Computed values

[r²SCAN] triclinic SbAs3N4O4 in P1: conventional cell volume (12 atoms) = 192.9 Å³
[r2SCAN+U] layered double perovskite BaLaCo2O6: conventional cell volume (10 atoms) = 119.7 Å³
[revTPSS] tetragonal CaZr2Mo in P4/mmm: conventional cell volume = 98.06 Å³, number of atoms in the cell = 4
[r2SCAN+rVV10] CsCl-type ThBi: conventional cell volume (Z = 1) = 60.82 Å³
[PBEsol] rhombohedral Ca2LuSbO6 in R-3: conventional cell volume (hexagonal axes) = 389.8 Å³, number of formula units Z = 3
[r²SCAN] tetragonal CeRh2As2 in P4/nmm: conventional cell volume = 182.8 Å³, number of formula units Z = 2
[r2SCAN+SOC] BaZnIn in C2/m: conventional cell volume = 353.7 Å³, number of formula units Z = 4
[CHGNet 0.3.0 (machine-learned potential)] rock-salt InP in Fm-3m: conventional cell volume = 169.8 Å³, number of formula units Z = 4